Calculated properties

## Sr2MgMn2P2O2 [I4/mmm]
DFT (r2SCAN) results
net moment m per formula unit: 0.00 μ_B

## H4CuO2F2 [C2/m]
MS-PBEl results
remark: other calculations of this phase find no net moment
net moment m per formula unit: 1.00 μ_B

## CaMo2O4 [Fd-3m]
r2SCAN+U results
net moment m per formula unit: 0.00 μ_B

## Li2MgNi3N3 [P-62m]
DFT (r2SCAN) results
net moment m per formula unit: 0.00 μ_B

## Li3CuCl4 [I-42m]
DFT (r2SCAN) results
net moment m per formula unit: 0.00 μ_B

## Na3Ti2O2(PO4)2F [Fmm2]
DFT (r2SCAN) results
net moment m per formula unit: 0.00 μ_B

## YTa2Pd9 [P4/mmm]
DFT (r2SCAN) results
net moment m per formula unit: 0.79 μ_B

## ScMgMn2Ni8 [P-4m2]
DFT (r2SCAN) results
net moment m per formula unit: 11.98 μ_B

## ZrRhIrSn [F-43m]
DFT (r2SCAN) results
net moment m per formula unit: 0.00 μ_B

## K3IrCl7 [Cm]
r2SCAN+rVV10 results
net moment m per formula unit: 0.00 μ_B

## Li8Th3HfTe12 [C2]
DFT (r2SCAN) results
net moment m per formula unit: 0.00 μ_B

## cadmium sulphide [P4_2/mnm]
r2SCAN+rVV10 results
net moment m per formula unit: 0.00 μ_B